DFT results

DFT-r2SCAN predicts that CuZn3O3 (space group Pmm2) has a formation energy from the elements of -1.35 eV atom⁻¹.
r2SCAN+rVV10 gives rock-salt strontium telluride a formation energy from the elements of -2.04 eV atom⁻¹.
In the lab, TiF3 (R-3c) shows a formation enthalpy of -1435.5 kJ/mol (298.15 K). HSE06+D3 predicts that rhombohedral TiF3 (space group R-3c) has a formation energy from the elements of -3.57 eV atom⁻¹.
MACE-MPA-0 (machine-learned potential) predicts that Ba2TeSe2 (space group I4/mmm) has a formation energy from the elements of -1.62 eV atom⁻¹.
r2SCAN+U predicts that LiMnF4 (space group I4_1md) has a formation energy from the elements of -2.94 eV atom⁻¹.
DFT-r2SCAN predicts that Y2Fe5Co12 (space group R-3m) has a formation energy from the elements of -0.09 eV atom⁻¹.
DFT-r2SCAN predicts that Ca2RhIr3Ge4 (space group P-4m2) has a formation energy from the elements of -0.73 eV atom⁻¹.
As measured, SnWO4 (phase not stated) has a formation enthalpy of -1163 kJ/mol (298 K). r2SCANh predicts that tin tungstate (space group Ama2) has a formation energy from the elements of -1.93 eV atom⁻¹.
DFT-r2SCAN predicts that KTaV2O8 (space group Pnma) has a formation energy from the elements of -2.72 eV atom⁻¹.
PBEsol+D3(BJ) predicts that AuAlS2 (space group P6_3/mmc) has a formation energy from the elements of -0.81 eV atom⁻¹.
BEEF-vdW gives Pt2PdZn4 (space group I4/mmm) a formation energy from the elements of -0.47 eV atom⁻¹.
DFT-r2SCAN predicts that AgThNTe (space group P4/nmm) has a formation energy from the elements of -1.34 eV atom⁻¹.
r2SCAN+rVV10 predicts that Zn2GeSe4 (space group I-42m) has a formation energy from the elements of -0.59 eV atom⁻¹.
r2SCAN+rVV10 gives CdGa4Bi4S (space group R3m) a formation energy from the elements of -0.14 eV atom⁻¹.
PET-OMat-S (machine-learned potential) gives Al2Ga2Sb3P (space group Cmm2) a formation energy from the elements of -0.19 eV atom⁻¹.
DFT-r2SCAN gives CaPd2In (space group P6_3/mmc) a formation energy from the elements of -0.72 eV atom⁻¹.
r2SCAN+rVV10 gives Na5InCl6 (space group C2/m) a formation energy from the elements of -1.92 eV atom⁻¹.
DFT-r2SCAN predicts that GaZrNbO6 (space group P321) has a formation energy from the elements of -2.91 eV atom⁻¹.
DFT-HSE06 gives Ca2GaPN4 (space group I-4) a formation energy from the elements of -0.94 eV atom⁻¹.
DFT-r2SCAN predicts that Na3B20 (space group Cmmm) has a formation energy from the elements of -0.10 eV atom⁻¹.
LAK gives KY(TeO3)2 (space group Pnma) a formation energy from the elements of -2.10 eV atom⁻¹.
DFT-HSE06 gives La3ZnIn2 (space group P4/mmm) (remark: doubtful: it includes the strain energy of another functional's geometry) a formation energy from the elements of -0.54 eV atom⁻¹.
DFT-HSE06 gives BaY2MgO5 (space group Pnma) a formation energy from the elements of -3.25 eV atom⁻¹.
optB88-vdW gives HfRh4Zn2Si (space group P4/mmm) a formation energy from the elements of -0.74 eV atom⁻¹.
DFT-PBEsol predicts that CsYTe3O8 (space group R-3) has a formation energy from the elements of -1.74 eV atom⁻¹.
PET-OMat-S (machine-learned potential) predicts that Pd2NiTe4 (space group C2/m) has a formation energy from the elements of -0.31 eV atom⁻¹.
Experiment gives TiC (Fm-3m) a formation enthalpy of -183.8 kJ/mol (face-centred cubic, 298 K). PET-MAD-S 1.6 (machine-learned potential) gives rock-salt titanium carbide (space group Fm-3m) a formation energy from the elements of -1.05 eV atom⁻¹.
When Ca2SiO4 (β (larnite), P21/c) is measured, the formation enthalpy is -2255 kJ/mol (298.15 K). DFT-r2SCAN gives dicalcium silicate (space group Pbam) a formation energy from the elements of -3.03 eV atom⁻¹.
DFT-HSE06 gives In6GaPAs6 (space group R3m) (remark: doubtful: it includes the strain energy of another functional's geometry) a formation energy from the elements of -0.35 eV atom⁻¹.
r2SCAN+rVV10 predicts that (NH4)2ReI6 (space group P4/mnc) has a formation energy from the elements of -0.36 eV atom⁻¹.
DFT-PBEsol predicts that Ta2MnAu9 (space group P4/mmm) has a formation energy from the elements of 0.17 eV atom⁻¹.
DFT-PBEsol gives Ag5Sn2 (space group P-1) a formation energy from the elements of 0.00 eV atom⁻¹.